Calculated properties

formula, space group, functional, result
HfW₂TiO₈, Imm2, DFT-r2SCAN, cell volume 273.1 Å³; number of atoms in the cell 24; volume per atom 11.38 Å³
PtNi₅, Cmmm, MACE-MPA-0 (machine-learned potential), volume of the conventional unit cell 141.5 Å³; number of formula units Z 2
Ti₄Co₂CuIn₄, P2/m, DFT-r2SCAN, unit-cell volume 188.0 Å³; number of formula units Z 1
ZnSnSb2, I-42d, DFT-HSE06, unit cell volume (16 atoms) 507.3 Å³; volume per atom 31.70 Å³
Hf₂TiTe₂, I4/mmm, r²SCAN+D4, unit-cell volume (Z = 2) 245.1 Å³; volume per atom 24.51 Å³
CsCu₃Se₂, C2/m, r²SCAN+rVV10, volume of the unit cell (24 atoms) 506.6 Å³
TaMoMn₄, P6₃mc, DFT-r2SCAN, unit cell volume 168.1 Å³; number of atoms in the cell 12
RaNaSF, P4/nmm, HISS, cell volume (Z = 2) 190.1 Å³
Sr₂AsH, P4/mmm, MACE-MPA-0 (machine-learned potential), unit cell volume 105.2 Å³; number of atoms in the cell 4
Ni₂OSe, R-3m, DFT-PBEsol, "cell volume (hexagonal axes, 12 atoms) 136.3 Å³; volume per atom 11.36 Å³"
Rb₂AuCl, Cmcm, r²SCAN+rVV10, unit cell volume (16 atoms) 564.6 Å³; volume per atom 35.29 Å³
NbMo₂C₂, R-3m, DFT-r2SCAN, unit cell volume (hexagonal axes) 180.0 Å³; number of formula units Z 3
NaSn₂, I4/mmm, DFT-PBEsol, volume of the unit cell 161.2 Å³; number of formula units Z 2
NaNbO₃, R3m, DFT-r2SCAN, volume of the conventional unit cell (hexagonal axes) 186.4 Å³; number of atoms in the cell 15; volume per atom 12.43 Å³
Co₄Al₂CAs, P4mm, DFT-r2SCAN, volume of the unit cell (8 atoms) 92.16 Å³
argutite (GeO₂), -, PET-OMAD-S+D3(BJ) (machine-learned potential), cell volume 55.80 Å³; number of formula units Z 2
Mn₃Ni₁₂Rh₈B₆, Fm-3m, DFT-r2SCAN, volume of the unit cell (Z = 4) 1262 Å³; volume per atom 10.88 Å³
BaCaZnBi2, Cmc21, vdW-DF3-opt2, unit cell volume 649.3 Å³; number of formula units Z 4
β-SrHfS₃, -, r²SCAN+rVV10, volume of the unit cell (20 atoms) 460.2 Å³; volume per atom 23.01 Å³
Ti₃Fe, C2/m, DFT-PBEsol, conventional cell volume 114.5 Å³; number of atoms in the cell 8
Cu15Al4Sn, P4/mmm, DFT-r2SCAN, unit cell volume 249.2 Å³; number of formula units Z 1
CePd₆Bi, P4/mmm, DFT-r2SCAN, volume of the unit cell (Z = 1) 139.5 Å³
LuSI, Pmmn, rev-vdW-DF2, unit cell volume 193.0 Å³; number of atoms in the cell 6
Rb₃Cu₂Cl₇, Ccce, r²SCAN+rVV10, cell volume 1238 Å³; number of atoms in the cell 48; volume per atom 25.80 Å³